First-principles data

When orthoferrite TbFeO3 is calculated with B3LYP, the volume of the unit cell (Z = 4) is 232.2 Å³.